Computed values

Ti₈TaSi₁₅O₄₇N (#1) by GGA-PBEsol => density 3.40 g/cm³, energy above competing phases 44 meV/atom
AgCl₄ (#12) by r2SCAN+D3(BJ) => density 3.012 g/cm³, mean distance to the nearest neighbour 2.250 Å, lattice constant a 7.063 Å, lattice constant b 12.99 Å, lattice constant c 6.273 Å, β of the conventional cell 106.9 °